Computed values

Within r2SCAN+SOC, Ag1 Au2 Cu9 [No. 164] is found to have a unit-cell volume of 155.5 Å³ and a number of formula units Z of 1.
Ta5 W1 [No. 65] was studied in r2SCAN+SOC, where its unit-cell volume equals 211.7 Å³ and its number of atoms in the cell equals 12.
PbTiO3 [P63mc] was studied in r2SCANh, where its cell volume V equals 386.4 Å³, its number of formula units Z equals 6 and its volume per atom equals 12.88 Å³.
Within GGA-PBEsol, GaB3SbAs3 [Ima2] is found to have a volume of the unit cell (32 atoms) of 543.0 Å³ and a volume per atom of 16.97 Å³.
Al1 In1 Mn4 [No. 65] was studied in r²SCAN, where its unit cell volume equals 151.1 Å³, its number of formula units Z equals 2 and its volume per atom equals 12.59 Å³.
Mg1 O4 Zn3 [No. 166] was studied in r²SCAN, where its unit-cell volume (hexagonal axes) equals 231.5 Å³ and its number of atoms in the cell equals 24.
Within r²SCAN, Na6Sr18InRu5O36 [P-3] is found to have a conventional cell volume of 934.6 Å³, a number of formula units Z of 1 and a volume per atom of 14.16 Å³.
Within MACE-MPA-0 (machine-learned potential), Al1 Ta3 [No. 166] is found to have a cell volume V (hexagonal axes) of 208.2 Å³ and a number of formula units Z of 3.